## I-42d ZnGeAs2(110) on F-43m SiGe(110)
r²SCAN+rVV10 results
work of separation: 2.33 J/m²
shortest distance across: 2.36 Å
interface dipole: -0.255 eV

## tetragonal Th₂Ru₆C₅ [P4/mbm]
r2SCAN meta-GGA results
mean interband ε2 from 800 to 2500 nm: 34

## monoclinic Hg₅SeTe₄ [Cm], (010) slab, film thickness 4.6 Å
r2SCAN meta-GGA results
surface electron affinity: 3.76 eV

## tetragonal TlNi₂Se₂ [I4/mmm]
r2SCAN meta-GGA results
mean Bader charge (Tl): 0.55 e
mean Bader charge (Ni): 0.36 e
mean Bader charge (Se): -0.64 e

## orthorhombic AgCdVO₄ [Pnma], (121) slab
r²SCAN+rVV10 results
surface energy: 0.86 J/m2

## cubic HfZrFeNi [F-43m]
r2SCAN meta-GGA results
interband ε2 (3 eV): 13
interband ε2 (5 eV): 13

## monoclinic Li₂CoF₄ [C2/m]
r²SCAN+U shifted to the HSE06 gap results
refractive index at 589 nm (at 5° from c): 1.44
refractive index at 589 nm (along b): 1.46
refractive index at 589 nm (nearly perpendicular to the bc plane): 1.46

## orthorhombic La₄IrCu₃ [Pmm2]
r2SCAN meta-GGA results
formation energy: -0.33 eV/atom

## cubic Cd₃BeSe₄ [P-43m], native selenium interstitial (Seᵢ), growth conditions giving the lowest defect formation energy
r²SCAN+rVV10 with HSE06 band edges results
formation energy with Fermi level at valence band top (charge +2): 1.47 eV
formation energy with Fermi level at valence band top (charge +1): 0.97 eV
formation energy with Fermi level at valence band top (charge 0): 1.42 eV
formation energy with Fermi level at valence band top (charge -2): 4.86 eV

## AuNb2Se6 [C2/m]
r²SCAN+rVV10 results
states at the Fermi level per eV per atom of its element (Au 5d): 0.25
states at the Fermi level per eV per atom of its element (Nb 4d): 0.50
states at the Fermi level per eV per atom of its element (Se 4p): 0.27

## trigonal Pb₃Ga₃Ge₂SbO₁₄ [P321]
r2SCAN meta-GGA results
formation energy: -1.78 eV/atom

## orthorhombic Ca₃Cu₂Zn₂Si₄ [Immm]
r2SCAN meta-GGA results
states at the Fermi level per eV per atom of its element (Ca 3d): 0.37
states at the Fermi level per eV per atom of its element (Cu 3d): 0.15
states at the Fermi level per eV per atom of its element (Zn 3d): 0.012
states at the Fermi level per eV per atom of its element (Si 3p): 0.43

## Ge₀.₅Ir₀.₅O₂ [P4₂/mnm], random substitutional alloy
r2SCAN meta-GGA results
density: 9.08 g/cm³

## hexagonal Sc₃AgAl₃Ge₂ [P-62m]
DFT (PBEsol) results
volume: 17.6 Å³/atom

## rhombohedral Ta₇Cr₆ [R-3m], (10-11) slab, film thickness 8.4 Å
N12 results
work function: 3.80 eV

## tetragonal YSn₃ [I4/mmm]
r2SCAN meta-GGA results
mean Bader basin volume (Y): 17.3 Å³
mean Bader basin volume (Sn): 29.1 Å³

## YTa2Ru2 [I4/mmm]
r2SCAN meta-GGA results
permittivity at 633 nm (ε1): 6.2
permittivity at 633 nm (ε2): 18

## trigonal dititanium carbide [R-3m], (10-11) slab, terminated by Ti over C
r2SCAN meta-GGA results
surface energy: 2.62 J/m2

## β-AgCuPO₄
r²SCAN+U results
field gradient Vzz (Ag): 6.92 ×10²¹ V/m²
field gradient's asymmetry (Ag): 0.71
field gradient Vzz (Cu): 20.1 ×10²¹ V/m²
field gradient's asymmetry (Cu): 0.49
quadrupole coupling size (Cu): 107 MHz
highest NQR line (Cu): 55.7 MHz

## HgTaI6 [C2/m]
r²SCAN+rVV10 results
energy above hull: 55 meV/atom
cohesive energy: 2.64 eV/atom
density: 6.16 g/cm³
formation energy with spin-orbit coupling: -0.404 eV/atom

## tetragonal BaNd₂CoS₅ [I4/mcm]
HSE06 hybrid DFT results
electronic permittivity: 6.45
refractive index: 2.54
birefringence: 0.025
reflectance below the gap: 0.189
electronic polarisability: 32.3 Å³ per formula unit

## tetragonal Ru₂ZnAl₃ [P4/mmm], (101) slab, film thickness 5.8 Å
r2SCAN meta-GGA results
work function: 3.94 eV

## monoclinic Na₄AuPu₃S₈ [C2/m]
r2SCAN meta-GGA results
states at the Fermi level: 0.35 per eV per atom

## cubic Cu₃MgNi₄O₁₂ [Im-3]
r²SCAN+U results
wavelength (dip in reflectance): 520 nm
reflectance (dip in reflectance): 26 %

## SrAuSb [P-6m2]
SCAN results
calculated band gap: 0.00 eV

## tetragonal CuBe₂GaS₄ [I-4]
r2SCAN meta-GGA results
formation energy: -0.95 eV/atom

## tetragonal Nb₂AuAl [I4/mmm]
DFT (PBEsol) results
elastic constant C13: 131.7 GPa
elastic constant C33: 282.9 GPa
elastic constant C44: 116.0 GPa
Poisson's ratio (Hill average): 0.383

## La3Cu2In9 [Immm]
r2SCAN meta-GGA results
plasma frequency: 3.40 eV
rms Fermi velocity: 4.97 ×10⁵ m/s
resistivity times mean free path: 23.2 ×10⁻¹⁶ Ω m²
lowest plasma frequency: 2.59 eV
highest plasma frequency: 3.81 eV
resistivity times mean free path along best axis: 18.5 ×10⁻¹⁶ Ω m²

## rhombohedral Lu₄S [R-3m], at the lattice parameters of Sc₄S
r2SCAN meta-GGA results
lowest optical phonon at the zone centre (negative if imaginary): 36.47 cm⁻¹

## tetragonal TiAuZn₂ [P4/mmm]
DFT (PBEsol) results
lowest optical phonon at the zone centre (negative if imaginary): 96.06 cm⁻¹

## trigonal MgSc₂GaTiN₅ [P3m1]
r2SCAN meta-GGA results
formation energy: -1.54 eV/atom

## α-GeTe [R3m], Rh on Ge's site
r²SCAN+rVV10 with HSE06 band edges results
remark: further charges may be stable
transition level above valence band (0/-3): 0.25 eV
transition level below conduction band (0/-3): 0.48 eV